GGA-PBEsol gives Bi1 Nb6 Sn1 in Pm-3, No. 200 a B$_{0}$ of 176 GPa.
r²SCAN predicts that B2 Cs1 Nb1 O6 in Pmn2$_{1}$, No. 31 has a maximum longitudinal piezoelectric coefficient d$_{33}$ of 5.8 pC/N, a maximum longitudinal piezoelectric stress coefficient of 0.50 C/m², a maximum effective transverse piezoelectric coefficient e$_{31}$,f of 0.83 C/m², a maximum longitudinal piezoelectric voltage coefficient of 70.1 mV m/N, a largest ratio of the squared effective piezoelectric coefficient e$_{31}$,f to the absolute permittivity of 7.4 GPa and a minimum principal piezoelectric strain coefficient for a field along the polar axis of -1.4 pC/N.
r²SCAN gives Fe1 H1 O5 Sc2 in Cc, No. 9 a largest local moment of 3.78 Bohr magnetons, a μ$_{0M}$ of 0.00 T and an energy of the lowest non-ferromagnetic order relative to the ferromagnetic state of -112 meV per magnetic atom.
r²SCAN gives Ge1 Mo1 Zr1 in I4/mmm, No. 139 a modulus of rigidity (G) of 48 GPa and a tensile modulus of 131 GPa.
DD-RSH-CAM, with the vacuum from r2SCAN+rVV10 predicts that the (01-12) surface of UTeO6 in R-3 has a surface DD-RSH-CAM ionization potential of 10.67 eV and a surface EA (DD-RSH-CAM) of 6.13 eV.
GGA-PBE predicts that B2 Ca1 O6 Si1 in C2/c, No. 15 has a mass per unit volume of 3.67 g/cm^3 and a cohesive energy per atom of 6.32 eV/atom.
HSE predicts that CsCdI3 in P-1 has a calculated smallest direct gap of 4.12 eV, a mass per unit volume of 3.60 g/cm^3 and a decomposition energy (negative if stable) of 14 meV per atom.
r²SCAN predicts that ThCu2P2 in P-3m1 (temperature: 300) has a r2SCAN BTE 4ph share of heat-carrying phonon scattering at T = 300 K of 34 % and a thermal-conductivity-weighted median phonon mean free path at 300 K from r2SCAN BTE calculations of 43.7 nm.